First-principles data

formula; space group; case; theory; remark; result
CoTeO4; P21/c; -; r2SCAN+U; -; bulk modulus 160 GPa
Fe2Ni5Rh5; No. 12; -; r2SCAN meta-GGA; -; states at the Fermi level 0.80 per eV per atom
BaLuAgSe3; Cmcm; -; HSE06 hybrid DFT; -; "calculated least direct gap 2.38 eV; calculated band gap with spin-orbit coupling 1.96 eV"
YAl7N8; No. 8; -; Boltzmann equation in r2SCAN; -; "ratio of the best direction's lattice thermal conductivity to the worst's at 300 K by the Boltzmann equation in r2SCAN 1.10; lattice thermal conductivity in r2SCAN at 300 K in the worst direction 39.1 W/(m K); mean width of the phonons, as a share of their frequency, at 300 K by the Boltzmann equation in r2SCAN 0.40 %; mean lattice thermal conductivity at 300 K by the Boltzmann equation in r2SCAN 41.01 W/(m K)"
Fd-3m ScNi2(100) on Pnma Ni2Ge(001); -; -; r2SCAN+rVV10; -; "work of separation 4.11 J/m²; shortest distance across 2.35 Å; contact potential -1.40 eV"
CsKLi2Te2; No. 99; -; r2SCAN+rVV10 shifted to the HSE06 gap; -; "onset of direct absorption at 1 per μm 3.11 eV; calculated onset above band gap 0.12 eV; onset of direct absorption at 10 per μm 3.60 eV; direct absorption at 589 nm 0.00 per μm; efficiency of an ideal solar cell 0.5 μm thick by direct absorption 3.2 %"
dialuminum triselenide (Al2Se3); No. 9; -; r2SCAN+rVV10 and r2SCAN; signs depend on the cell's orientation; "piezoelectric stress coefficient (e31) -0.01 C/m²; piezoelectric stress coefficient (e32) 0.02 C/m²; piezoelectric stress coefficient (e33) 0.00 C/m²; piezoelectric stress coefficient (e35) 0.01 C/m²"
SrNi2Ga2; -; (101)-oriented slab, with a thickness of about 12 Å, orientation given in the ordered crystal's own axes; HISS+SOC; -; calculated band gap 0.00 eV